Computed values

1. monolayer ZrS2 on a Ga(010) electrode: r2SCAN+rVV10 work of separation without relaxation 0.813 J/m², sheet-to-surface distance 2.34 Å, WF of the contact 4.84 eV, sheet-induced vacuum level shift 0.403 eV
2. FeB-type YNi (space group Pnma): DFT-HSE06 E_form -0.39 eV atom⁻¹
3. LiAgHg2CdTe4 (space group P-42m): r2SCAN+rVV10 ρ 6.80 g/cm3, decomposition energy (negative if stable) 42 meV per atom, cohesive energy 2.31 eV atom⁻¹
4. Bi12GeO20 (space group I23), native Ge interstitial (Ge_i): r2SCAN with HSE06 band edges ZPL position for electron capture by a center of charge +4 1.89 eV, classical CC-diagram barrier to nonradiative electron trapping by a defect of charge +4 0.02 eV
5. CdIn2Cl4 (cadmium indium chloride) (space group Pbam): r2SCAN+rVV10 shifted to the HSE06 gap n(0) 2.15, high-frequency dielectric constant ε∞ 4.63, RI at 589 nm 2.30, optical anisotropy Δn in the long-wavelength limit 0.055, double refraction for 589 nm light 0.161, energy at which direct absorption first reaches 1 per micrometre 2.54 eV
6. intermetallic Fe6Co5Ir (space group Immm): DFT-r2SCAN average Bader volume per Fe atom 10.7 Å³, average Bader volume per Co atom 11.9 Å³, average Bader volume per Ir atom 18.4 Å³
7. MnZrF6 (manganese zirconium fluoride) (space group R-3): r2SCAN+U Mn-projected mean phonon frequency 206 cm⁻¹, Zr-projected mean phonon frequency 243 cm⁻¹, F-projected mean phonon frequency 264 cm⁻¹
8. Ce2Br5 (cerium bromide) (space group P21/m): r2SCAN+U net magnetic moment μ 0.43 μB per atom
9. intermetallic YMnAl (space group Pnma): DFT-r2SCAN volume 21.4 Å³/atom
10. intermetallic La2Mg3Cu2Al (space group Cm): DFT-r2SCAN plasma frequency ωp 3.06 eV, root mean square (RMS) electron velocity on the Fermi surface 3.49 ×10⁵ m/s, ρ0 × λ 19.8 ×10⁻¹⁶ Ω m², minimum plasma frequency 2.70 eV, maximum plasma frequency 3.53 eV, ρλ product along the best axis 15.4 ×10⁻¹⁶ Ω m²
11. cubic BaF2, native Ba interstitial (Ba_i): r2SCAN with HSE06 band edges (remark: further charges may be stable) 300 K emission peak width (FWHM) for capture of a VBM hole by the +1 charge state 0.46 eV
12. Gd2TeO6 (space group P212121): DFT-r2SCAN Curie–Weiss temperature -3.0 K
13. Ba5Bi2O2 (barium bismuth oxide) (space group C2/m): HSE06 with spin–orbit coupling undoped conductivity σ divided by scattering time τ at 600 K 0.00014 ×10¹⁸ per Ω m s, undoped conductivity σ divided by scattering time τ at 900 K 0.0095 ×10¹⁸ per Ω m s
14. GdYO3 (space group Pnma), 155Gd Mössbauer spectrum: DFT-r2SCAN Gd Mössbauer isomer shift with respect to a source in SmPd3 0.45 mm/s, gadolinium nuclear quadrupole coupling e²Qq 9.16 mm/s, principal component of the electric field gradient at the gadolinium site 20.8 ×10²¹ V/m², EFG asymmetry (Gd) 0.60
15. Pd5Be4P (palladium beryllium phosphide) (space group P4/mmm): DFT-r2SCAN volume 12.7 Å³/atom
16. ZnTi4N3 (zinc titanium nitride) (space group P63/mmc): DFT-r2SCAN bulk elastic modulus 201 GPa
17. intermetallic MnFe8Pd2Ni (space group Pmm2): BEEF-vdW (remark: doubtful) net magnetic moment μ 1.39 μB per atom
18. Bi12TiO20 (bismuth titanium oxide) (space group I23), vacancy on the Bi sublattice (V_Bi): DFT-HSE06 (2+/1+) thermodynamic transition level above the valence band edge 0.62 eV, (2+/1+) thermodynamic transition level below the conduction band edge 2.91 eV, (1+/0) thermodynamic transition level above the valence band edge 1.22 eV, (1+/0) thermodynamic transition level below the conduction band edge 2.31 eV
19. Sr2Ti6O13 (strontium titanium oxide) (space group C2/m): DFT-HSE06 theoretical smallest direct gap 1.46 eV
20. Hf4AlC2Sb (space group P-6m2): DFT-r2SCAN mean atoms-in-molecules (AIM) charge on Hf 1.62 e, mean atoms-in-molecules (AIM) charge on Al -0.90 e, mean atoms-in-molecules (AIM) charge on C -2.27 e, mean atoms-in-molecules (AIM) charge on Sb -1.04 e
21. Pb5Ge4Si7 (space group Pm), +3.6% shear strain between [010] and [001]: DFT-r2SCAN near-Fermi-level density of states (DOS, window half-width ≈ 0.4 eV) 0.202 states/eV per atom, strain energy per atom 1.829 meV per atom, τ 0.632 GPa
22. ZnInGaO4 (space group Cmcm), neutral O vacancy, site 8f at 0 0.24 0.51, O-rich: DFT-r2SCAN formation energy without structural relaxation 4.51 eV, ΔM_tot 0.0 μ_B
23. P63/mmc Ti2AlN(0001) on P-43m Cu3NbS4(110): r2SCAN+rVV10 with HSE06 band edges (remark: this method failed a lab check: a barrier's change between two metals on one substrate) Schottky barrier height for electrons 0.62 eV, Schottky barrier height for holes 1.96 eV
24. Bi2In2Sb2S9 (space group C2/m): HSE06+D3(BJ) theoretical bandgap energy 1.13 eV
25. MnNi14Al (space group P4/mmm): DFT-r2SCAN logarithmic volume derivative of the magnetic moment 1.03, B 200 GPa
26. KCuVCl6 (potassium copper vanadium chloride) (space group C2): r2SCAN+U+rVV10 shifted to the HSE06 gap n at 589 nm along the indicatrix axis 33° from the crystallographic c axis 1.75, refractive index n at 37° from [100] (λ = 589 nm) 1.93, n (E ∥ b, λ = 589 nm) 1.96
27. V2O5 (vanadium oxide) (space group Cc), Li at an interstitial site (Li_i): r2SCAN with HSE06 band edges (remark: further charges may be stable) N_unpaired (q = +1) 0.00, N_unpaired (q = 0) 1
28. Ti7WN8 (titanium tungsten nitride) (space group Fm-3m): DFT-r2SCAN wavelength at the reflectance minimum 400 nm, R_min at the reflectivity dip 16 %
29. Mn3FeGe3 (space group Pmma): DFT-r2SCAN largest atom-resolved magnetic moment 3.58 μ_B, saturation magnetisation μ_0M_s 1.32 T, magnitude of the spin polarization at the Fermi level 28 %, ferromagnetic stabilization energy relative to the lowest competing magnetic order 18 meV per magnetic atom
30. Ti3Cu4Si6 (titanium copper silicide) (space group I4/mmm): DFT-r2SCAN average Bader volume per Ti atom 10.2 Å³, average Bader volume per Cu atom 12.2 Å³, average Bader volume per Si atom 15.9 Å³
31. Y3NiPd (space group P2/m): DFT-r2SCAN largest atom-resolved magnetic moment 0.06 μ_B, saturation magnetisation μ_0M_s 0.02 T, magnitude of the spin polarization at the Fermi level 12 %, ferromagnetic stabilization energy relative to the lowest competing magnetic order 7 meV per magnetic atom
32. intermetallic SrCaAu6 (space group Pm-3): DFT-r2SCAN optical reflectivity R at 450 nm 44 %, optical reflectivity R at 550 nm 39 %, optical reflectivity R at 633 nm 43 %, optical reflectivity R at 650 nm 45 %